Calculations on Sc4Mn4Pb3Si (space group I4mm) with GGA-PBEsol yield an energy of mixing from ScMnPb and ScMnSi in the P4/nmm structure of 39.31 meV/atom, a Poisson's ratio (Hill average) of 0.300, a longitudinal speed of sound in a polycrystal of 4.388 km/s, a transverse speed of sound in a polycrystal of 2.344 km/s and an elastic Debye temperature of 293.9 K.